{"compound": "Zn4Mg2Se4TeS", "space_group": "Cm", "method": "PET-OMat-S (machine-learned potential)", "unit-cell volume [Å³]": 602.0, "number of formula units Z": 2}
{"compound": "SnHgLi2SSe3", "space_group": "Cm", "method": "optB88-vdW", "unit cell volume [Å³]": 418.6, "number of atoms in the cell": 16}
{"compound": "TmRhO3", "space_group": "Pnma", "method": "r2SCAN meta-GGA", "volume of the unit cell (20 atoms) [Å³]": 220.6}
{"compound": "HgHfTe2", "space_group": "P3m1", "method": "PET-OMat-S (machine-learned potential)", "volume of the conventional unit cell (Z = 1) [Å³]": 147.6}
{"compound": "SnSi5", "space_group": "Imm2", "method": "r2SCAN meta-GGA", "volume of the conventional unit cell (12 atoms) [Å³]": 266.3, "volume per atom [Å³]": 22.19}
{"compound": "Sr2HfSnO6", "space_group": "I4/m", "method": "AM05", "unit cell volume (20 atoms) [Å³]": 270.5, "volume per atom [Å³]": 13.52}
{"compound": "YPd2Ge", "space_group": "Pnma", "method": "r2SCAN meta-GGA", "cell volume V [Å³]": 291.7, "number of atoms in the cell": 16, "volume per atom [Å³]": 18.23}
{"compound": "CdSnSTe", "space_group": "R3m", "method": "DFT (PBE)", "volume of the conventional unit cell (hexagonal axes, 12 atoms) [Å³]": 322.2}
{"compound": "VLi5O5", "space_group": "C2/m", "method": "vdW-DF-cx", "unit cell volume [Å³]": 197.8, "number of atoms in the cell": 22, "volume per atom [Å³]": 8.989}
{"compound": "NaCN", "space_group": "Imm2", "method": "r2SCAN+rVV10", "cell volume V (Z = 2) [Å³]": 93.00, "volume per atom [Å³]": 15.50}
{"compound": "AlGa3In2P6", "space_group": "Cm", "method": "PET-MAD-S 1.6 (machine-learned potential)", "unit cell volume [Å³]": 529.4, "number of formula units Z": 2, "volume per atom [Å³]": 22.06}
{"compound": "InZn2LiSe4", "space_group": "P-42m", "method": "r2SCAN meta-GGA", "unit cell volume [Å³]": 193.6, "number of atoms in the cell": 8}
{"compound": "Pt12Zn3Mn", "space_group": "Im-3m", "method": "r2SCAN meta-GGA", "unit-cell volume (Z = 2) [Å³]": 473.9}
{"compound": "AgBa2LiAs2", "space_group": "P-6m2", "method": "r2SCAN meta-GGA", "unit cell volume [Å³]": 165.3, "number of atoms in the cell": 6}
{"compound": "InScSr", "space_group": "P4/nmm", "method": "r2SCAN meta-GGA", "unit cell volume (6 atoms) [Å³]": 194.2, "volume per atom [Å³]": 32.37}
{"compound": "AlIn3PAs3", "space_group": "Pmm2", "method": "PET-OMat-S (machine-learned potential)", "volume of the conventional unit cell [Å³]": 217.1, "number of formula units Z": 1}
{"compound": "Pb2TiRuO6", "space_group": "P4/mmm", "method": "MACE-MPA-0 (machine-learned potential)", "cell volume V (Z = 1) [Å³]": 126.8}
{"compound": "Sn3Y", "space_group": "Cmcm", "method": "r2SCAN meta-GGA", "volume of the unit cell (16 atoms) [Å³]": 428.3}
{"compound": "WAl6O12", "space_group": "R-3", "method": "r2SCAN meta-GGA", "volume of the unit cell (hexagonal axes, Z = 3) [Å³]": 647.5}
{"compound": "CdZnFr2SbAs", "space_group": "Cm", "method": "LC-ωPBE", "volume of the conventional unit cell [Å³]": 851.4, "number of atoms in the cell": 24}
{"compound": "SbCl2F", "space_group": "Ama2", "method": "r2SCAN+D4", "cell volume [Å³]": 418.9, "number of formula units Z": 4, "volume per atom [Å³]": 26.18}
{"compound": "Pt4Pd3Ir3H2", "space_group": "R-3m", "method": "r2SCAN meta-GGA", "unit-cell volume (hexagonal axes) [Å³]": 457.9, "number of atoms in the cell": 36}
{"compound": "Ta2SrSi2C", "space_group": "P4/mmm", "method": "MACE-MPA-0 (machine-learned potential)", "unit cell volume [Å³]": 107.8, "number of formula units Z": 1, "volume per atom [Å³]": 17.96}
{"compound": "ZnCd3Se4", "space_group": "R3m", "method": "r2SCAN meta-GGA", "unit-cell volume (hexagonal axes, 24 atoms) [Å³]": 654.5, "volume per atom [Å³]": 27.27}
{"compound": "AuInS2", "space_group": "P3m1", "method": "DFT (PBEsol)", "unit cell volume [Å³]": 97.19, "number of atoms in the cell": 4}
{"compound": "TiSn2O6", "space_group": "P-31m", "method": "r2SCAN+rVV10", "unit cell volume (Z = 1) [Å³]": 100.7, "volume per atom [Å³]": 11.19}
{"compound": "Ni3Pt3Co", "space_group": "Cm", "method": "SevenNet-0 (machine-learned potential)", "conventional cell volume (Z = 2) [Å³]": 184.4, "volume per atom [Å³]": 13.17}
{"compound": "HfSe2", "space_group": "R-3m", "method": "r2SCAN+D3(BJ)", "unit-cell volume (hexagonal axes, Z = 3) [Å³]": 231.2}
{"compound": "CaCs2Cl4", "space_group": "I4/mmm", "method": "r2SCAN+D3(BJ)", "cell volume [Å³]": 491.2, "number of formula units Z": 2, "volume per atom [Å³]": 35.08}
{"compound": "SiGa", "space_group": "I-4m2", "method": "DFT-LDA", "volume of the conventional unit cell [Å³]": 65.01, "number of formula units Z": 2}
{"compound": "In2Cu", "space_group": "Fm-3m", "method": "DFT (PBEsol)", "cell volume V (12 atoms) [Å³]": 245.7}
{"compound": "Y2O3", "space_group": "P42/mcm", "method": "MACE-MPA-0 (machine-learned potential)", "unit cell volume (10 atoms) [Å³]": 164.3, "volume per atom [Å³]": 16.43}